r2SCAN+rVV10 with HSE06 band edges predicts that an orthorhombic SiS2(100)/cubic HfO2(111) junction has a valence band discontinuity ΔEv (positive if higher in SiS2) of 0.891 eV and a conduction band discontinuity ΔEc (positive if higher in SiS2) of -0.665 eV.
r2SCAN+rVV10 with HSE06 band edges predicts that a rhombohedral LiTaO3(11-20)/rhombohedral BiAlO3(11-20) junction has a valence band discontinuity ΔEv (positive if higher in LiTaO3) of -0.824 eV and a conduction band discontinuity ΔEc (positive if higher in LiTaO3) of 0.740 eV.
r2SCAN+rVV10 with HSE06 band edges gives a monoclinic TiS3(001)/α-CaF2(111) junction, fit 2 a valence band discontinuity ΔEv (positive if higher in TiS3) of 3.91 eV and a conduction band discontinuity ΔEc (positive if higher in TiS3) of -4.49 eV.
r2SCAN+rVV10 with HSE06 band edges predicts that a defect chalcopyrite ZnAl2Se4(100)/rhombohedral Ba3As2O8(01-15) junction has a valence band discontinuity ΔEv (positive if higher in ZnAl2Se4) of 1.19 eV and a conduction band discontinuity ΔEc (positive if higher in ZnAl2Se4) of -1.85 eV.
r2SCAN+rVV10 with HSE06 band edges predicts that a hexagonal BN(0001)/hexagonal CdS(11-20) junction has a valence band discontinuity ΔEv (positive if higher in BN) of -0.538 eV and a conduction band discontinuity ΔEc (positive if higher in BN) of 2.79 eV.
r2SCAN+rVV10 predicts that a chalcopyrite-type ZnSnSb2(110)/chalcopyrite AgAlTe2(110) junction, fit 3 (remark: this method missed its lab check) has a valence band discontinuity ΔEv (positive if higher in ZnSnSb2) of 0.76 eV and a conduction band discontinuity ΔEc (positive if higher in ZnSnSb2) of -0.76 eV.
r2SCAN+rVV10 with HSE06 band edges predicts that Pnma CaSnO3(100) on F-43m BP(110) has a valence band discontinuity ΔEv (positive if higher in CaSnO3) of -3.62 eV and a conduction band discontinuity ΔEc (positive if higher in CaSnO3) of -1.36 eV.
r2SCAN+rVV10 with HSE06 band edges predicts that a chalcopyrite MgGeP2(110)/PbFCl-type LaSF(001) junction, fit 2 has a valence band discontinuity ΔEv (positive if higher in MgGeP2) of 1.60 eV and a conduction band discontinuity ΔEc (positive if higher in MgGeP2) of 1.33 eV.
r2SCAN+rVV10 with HSE06 band edges gives an orthorhombic perovskite NaMgF3(010)/tetragonal ZnSiAs2(100) junction a valence band discontinuity ΔEv (positive if higher in NaMgF3) of -3.89 eV and a conduction band discontinuity ΔEc (positive if higher in NaMgF3) of 4.03 eV.
r2SCAN+rVV10 predicts that a B3 AlSb(110)/tetragonal CdZnTe2(100) [zincblende (110)] junction, fit 2 (remark: not checked against measurements) has a valence band discontinuity ΔEv (positive if higher in AlSb) of 0.27 eV and a conduction band discontinuity ΔEc (positive if higher in AlSb) of 0.41 eV.
r2SCAN+rVV10 with HSE06 band edges predicts that a trigonal HfSe2(0001)/cubic Cs2PbCl6(111) junction has a valence band discontinuity ΔEv (positive if higher in HfSe2) of 2.08 eV and a conduction band discontinuity ΔEc (positive if higher in HfSe2) of 0.659 eV.
DFT-HSE06 predicts that I-42d ZnSnAs2(101) on I-42d CdSnAs2(101), fit 3 (remark: not checked against measurements) has a valence band discontinuity ΔEv (positive if higher in ZnSnAs2) of -0.01 eV and a conduction band discontinuity ΔEc (positive if higher in ZnSnAs2) of 0.46 eV.
r2SCAN+rVV10 with HSE06 band edges gives P21 HfZrO4(001) [ferroelectric hafnia (100)] on R-3m BaSiF6(10-10) a valence band discontinuity ΔEv (positive if higher in HfZrO4) of 2.55 eV and a conduction band discontinuity ΔEc (positive if higher in HfZrO4) of -2.05 eV.
r2SCAN+rVV10 with HSE06 band edges gives P41212 TeO2(110) on Fm-3m PbSe(111) a valence band discontinuity ΔEv (positive if higher in TeO2) of -2.71 eV.
r2SCAN+rVV10 with HSE06 band edges gives Fm-3m Rb2O(110) on F-43m GaAs(110), fit 3 a valence band discontinuity ΔEv (positive if higher in Rb2O) of 0.0496 eV and a conduction band discontinuity ΔEc (positive if higher in Rb2O) of 1.49 eV.
r2SCAN+rVV10 with HSE06 band edges gives a cubic AlP(110)/cubic ZnS(110) junction a valence band discontinuity ΔEv (positive if higher in AlP) of 0.73 eV.
r2SCAN+rVV10 with HSE06 band edges gives a hexagonal MoTe2(0001)/rhombohedral BaGeF6(11-20) junction a valence band discontinuity ΔEv (positive if higher in MoTe2) of 5.52 eV and a conduction band discontinuity ΔEc (positive if higher in MoTe2) of -1.83 eV.
r2SCAN+rVV10 with HSE06 band edges gives a cubic perovskite RbCaF3(100)/tetragonal CdZnTe2(001) [zincblende (100)] junction a valence band discontinuity ΔEv (positive if higher in RbCaF3) of -4.42 eV and a conduction band discontinuity ΔEc (positive if higher in RbCaF3) of 2.77 eV.
r2SCAN+rVV10 with HSE06 band edges gives an orthorhombic Si2CN4(100)/orthorhombic Ca2SiO4(100) junction a valence band discontinuity ΔEv (positive if higher in Si2CN4) of 0.0476 eV and a conduction band discontinuity ΔEc (positive if higher in Si2CN4) of -0.114 eV.
r2SCAN+rVV10 with HSE06 band edges predicts that a tetragonal SrMoO4(112)/rhombohedral RbTmO2(10-14) junction (remark: 4f levels left out) has a valence band discontinuity ΔEv (positive if higher in SrMoO4) of -1.57 eV and a conduction band discontinuity ΔEc (positive if higher in SrMoO4) of -1.50 eV.
r2SCAN+rVV10 with HSE06 band edges gives a cubic Ca3SnO(100)/cubic BaSnO3(100) junction a valence band discontinuity ΔEv (positive if higher in Ca3SnO) of 4.49 eV and a conduction band discontinuity ΔEc (positive if higher in Ca3SnO) of 2.15 eV.
r2SCAN+rVV10 with HSE06 band edges predicts that a cubic Si(111)/monoclinic ScAl3N4(010) [wurtzite (11-20)] junction has a valence band discontinuity ΔEv (positive if higher in Si) of 2.71 eV and a conduction band discontinuity ΔEc (positive if higher in Si) of -1.22 eV.
r2SCAN+rVV10 with HSE06 band edges predicts that a cubic AgCl(100)/orthorhombic perovskite BaTiO3(100) junction has a valence band discontinuity ΔEv (positive if higher in AgCl) of 1.46 eV and a conduction band discontinuity ΔEc (positive if higher in AgCl) of 0.301 eV.
r2SCAN+rVV10 with HSE06 band edges gives R-3m KErTe2(10-14) on F-43m GaAs(110) (remark: 4f levels left out) a valence band discontinuity ΔEv (positive if higher in KErTe2) of -0.212 eV and a conduction band discontinuity ΔEc (positive if higher in KErTe2) of 0.128 eV.